{"formula": "TaSc2LiO6", "sg": "R3", "case": "+2.25% biaxial strain parallel to (0001)", "xc": "optPBE-vdW", "cell volume per atom [A^3/atom]": 12.2}
{"formula": "Pd3Pt6ScY2", "sg": "C2/m", "case": "+0.75% biaxial strain parallel to (010)", "xc": "DFT (PBEsol)", "lowest zone-center optical phonon frequency (negative if imaginary) [cm^-1]": 73.00}
{"formula": "SnRu2Y2", "sg": "C2/c", "xc": "DFT (r2SCAN)", "DOS at EF [per eV per atom]": 0.28}
{"formula": "Pb(111)/Si-terminated X1 oxyorthosilicate-structured La2SiO5(010) interface", "xc": "r2SCAN+rVV10 with HSE06 band edges", "Schottky barrier height for electrons [eV]": 2.22}